First-principles data

Q: What does r²SCAN give for Ti$_4$ZnRh (P4/nmm, no. 129)?
A: The unit cell volume (Z = 2) is 188.2 Å³ and the volume per atom is 15.68 Å³.

Task: estimate the MACE-MPA-0 (machine-learned potential) result for RuNi (P4/mmm, no. 123).
Answer: unit cell volume (Z = 1) 24.92 Å³

Q: What does r²SCAN give for Mn3P4 (C2/m)?
A: The unit cell volume is 190.5 Å³ and the number of atoms in the cell is 14.

Task: estimate the OFR2 result for AlYZn$_2$ (Fm$\bar{3}$m, no. 225).
Answer: unit cell volume (Z = 4) 284.1 Å³ and volume per atom 17.76 Å³